Calculated properties

Within MACE-MPA-0 (a learned potential that was trained on PBE), at its own relaxed structure and not DFT's, FeB-type TiB is found to have a ΔHf of -0.85 eV/atom. As measured, it has a formation enthalpy of -38.3 kcal/mol (298 K, high-temperature equilibrium). Within r²SCAN+rVV10, Ac1 S6 Sb3 [P2_1/m] is found to have a ΔHf of -0.86 eV/atom. Fe1 O2 Tl1 [P2_12_12_1] was studied in r²SCAN+U, where its ΔHf equals -1.33 eV/atom. S2 Sb1 [C2/m] was studied in r²SCAN+rVV10, where its ΔHf equals -0.24 eV/atom.